Calculated properties

We ran r²SCAN on C₁₇H₁₀ClN₃O₂ (P1̄) and found that its E_g (r2SCAN, no SOC) is 2.34 eV.